Computed values

According to BEEF-vdW, NbMoS2Se2 in Amm2, no. 38 has a volume of the unit cell of 258.3 Å³ and a number of atoms in the cell of 12.
At the MACE-MPA-0 (machine-learned potential) level, Be2Sn2P2BiSb in P1, no. 1 shows a volume of the conventional unit cell (8 atoms) of 194.1 Å³ and a volume per atom of 24.26 Å³.
According to DFT (PBE), Zn2CdO3 in P3m1, no. 156 has a unit-cell volume of 82.94 Å³ and a number of formula units Z of 1.
According to r2SCAN+rVV10, CuCl in Cmme, no. 67 has a cell volume V (8 atoms) of 168.1 Å³ and a volume per atom of 21.01 Å³.
According to DFT (PBE), NbTaO5 in Pm, no. 6 has a volume of the unit cell (Z = 1) of 98.67 Å³.
According to hybrid DFT (HSE06), AuMn3N in P-4m2, no. 115 has a unit cell volume of 69.82 Å³, a number of atoms in the cell of 5 and a volume per atom of 13.96 Å³.
At the DFT (r2SCAN) level, GeZr3O8 in C222, no. 21 shows a conventional cell volume (Z = 2) of 319.7 Å³.
At the PET-MAD-S 1.6+D3(BJ) (machine-learned potential) level, HfSSe in C2/m, no. 12 shows a unit cell volume (12 atoms) of 286.7 Å³.
According to r2SCAN+rVV10, IrSnTeSe6 in P2/m, no. 10 has a cell volume V of 439.0 Å³, a number of atoms in the cell of 18 and a volume per atom of 24.39 Å³.
According to DFT (r2SCAN), PbSi3Ge4 in R3m has a cell volume (hexagonal axes, Z = 3) of 566.6 Å³ and a volume per atom of 23.61 Å³.
At the r2SCAN+rVV10 level, Y3Zr2N4 in P-3m1 shows a cell volume (9 atoms) of 135.9 Å³.
At the Stillinger-Weber (force field) level, CdZn3S4 in P-43m, no. 215 shows a cell volume of 168.6 Å³ and a number of atoms in the cell of 8.
At the r2SCAN+U level, Cr3CsO8 in P-3, no. 147 shows a cell volume V (12 atoms) of 196.3 Å³ and a volume per atom of 16.36 Å³.
At the DFT (r2SCAN) level, HgZnSeTe in P3m1, no. 156 shows a unit-cell volume of 115.6 Å³, a number of atoms in the cell of 4 and a volume per atom of 28.90 Å³.
According to LAK, CdCsH3 in Pm-3m, no. 221 has a cell volume V (Z = 1) of 84.21 Å³ and a volume per atom of 16.84 Å³.
At the PET-OMat-S+D3(BJ) (machine-learned potential) level, Li2Mg2Sr3As4 in P-3m1, no. 164 shows a conventional cell volume (11 atoms) of 258.7 Å³ and a volume per atom of 23.52 Å³.
According to EAM (force field), hcp Ag has a conventional cell volume (2 atoms) of 34.20 Å³.
At the DFT (PBE) level, MgIrY in Imma, no. 74 shows a unit cell volume of 243.0 Å³ and a number of formula units Z of 4.
At the MACE-MPA-0 (machine-learned potential) level, GaAlLa2O6 in P4/mmm, no. 123 shows a volume of the conventional unit cell of 115.4 Å³ and a number of atoms in the cell of 10.
At the r2SCAN+rVV10 level, MnGeF8 in C2/m, no. 12 shows a volume of the unit cell of 226.8 Å³, a number of atoms in the cell of 20 and a volume per atom of 11.34 Å³.
At the DFT (r2SCAN) level, AlIn2Te4 in I-4, no. 82 shows a volume of the conventional unit cell of 511.2 Å³ and a number of atoms in the cell of 14.
According to PET-OMat-S (machine-learned potential), LiInSe2 in R-3m has a unit-cell volume (hexagonal axes, 12 atoms) of 266.3 Å³ and a volume per atom of 22.19 Å³.
According to DFT (r2SCAN), Al3CuAg2Mo2 in P4mm, no. 99 has a cell volume (Z = 1) of 121.2 Å³.
At the PET-OMat-S (machine-learned potential) level, wurtzite GaAs in P6_3mc, no. 186 shows a conventional cell volume (Z = 2) of 95.25 Å³.
At the DFT (PBEsol) level, NiAs-type MoN shows a unit cell volume (4 atoms) of 39.19 Å³.
At the DFT (PBEsol) level, PbHg2Sc3Hf3N5 in P3m1 shows a unit-cell volume (14 atoms) of 203.4 Å³.
According to DFT (r2SCAN), AgNa2Rb3F9 in C2/m, no. 12 has a volume of the conventional unit cell of 486.6 Å³, a number of formula units Z of 2 and a volume per atom of 16.22 Å³.
According to DFT (r2SCAN), AgLa3GeS7 in P6_3, no. 173 has a cell volume V of 561.4 Å³, a number of formula units Z of 2 and a volume per atom of 23.39 Å³.
At the EAM (force field) level, W3Mo in Fm-3m, no. 225 shows a volume of the conventional unit cell of 254.3 Å³ and a number of formula units Z of 4.
At the SCAN level, CaSrO2 in P4/mmm shows a cell volume of 69.43 Å³ and a number of atoms in the cell of 4.
According to optPBE-vdW, BaMoS4 in I41/a has a volume of the conventional unit cell (24 atoms) of 694.5 Å³.
At the DFT (r2SCAN) level, TaNd3N4 in C2/c, no. 15 shows a volume of the unit cell (Z = 4) of 476.8 Å³.